formula; symmetry; case; measured; functional; result
La2PdAu3Sn4; P-4m2, No. 115; -; -; DFT-r2SCAN; "interband ε2 at 0.5 eV 55; interband ε2 at 0.75 eV 30; interband ε2 at 1 eV 21; interband ε2 at 1.25 eV 19; interband ε2 at 1.5 eV 26; interband ε2 at 2 eV 19"
rock-salt EuS; Fm-3m, No. 225; -; a = 5.969 Å (rock salt); DFT-r2SCAN; lattice parameter a 5.850 Å
Ta2W; I4/mmm, No. 139; -; -; DFT-r2SCAN; "density of states at the Fermi level with spin-orbit coupling 0.92 per eV per atom; cohesive energy per atom with spin-orbit coupling (SOC) 7.62 eV atom⁻¹"
Ga2PSe; P6_3/mmc, No. 194; -; -; r²SCAN+rVV10; "ρ 4.62 g/cc; atomization energy per atom 3.64 eV atom⁻¹"
NbVRu3Si2; R3m, No. 160; +1% biaxial strain in the (0001) plane; -; SevenNet-0 (machine-learned potential); "strain energy 2.270 meV atom⁻¹; mean in-plane stress σ∥ (positive = tensile) 2.356 GPa"
FeAsS; P21/c; -; -; DFT-r2SCAN; "Fröhlich polaron constant α of conduction electrons 0.411; polaron binding energy for electrons 19 meV; electron effective mass including polaronic renormalisation 2.8 m_0; average LO phonon energy 47 meV"
Sr2NiPd4As3; P-4m2; -; -; DFT-r2SCAN; "average volume of strontium atoms by Bader partitioning 17.9 Å³; average volume of nickel atoms by Bader partitioning 14.9 Å³; average volume of palladium atoms by Bader partitioning 20.0 Å³; average volume of arsenic atoms by Bader partitioning 20.8 Å³"
CdZn3S4; P-43m, No. 215; ion: Mn2+, site: Zn; -; r²SCAN+U, scaled to measurement; r²SCAN+U emission energy Eem of Mn²⁺ 2.218 eV